DFT results

compound, symmetry, method, result
C1 N3 Ta1 V2 W1, P3m1, PET-OMAD-S (machine-learned potential), cell volume (Z = 1) 76.21 Å³; volume per atom 9.527 Å³
Ag2 Cd1 S1 Sn1 Te3, P1, r²SCAN, cell volume (Z = 1) 251.0 Å³; volume per atom 31.37 Å³
Ag2 Al2 Se3 Te1, C2, r²SCAN, cell volume 417.1 Å³; number of atoms in the cell 16
O2 W1, Pbcn, PBEsol, cell volume (12 atoms) 130.7 Å³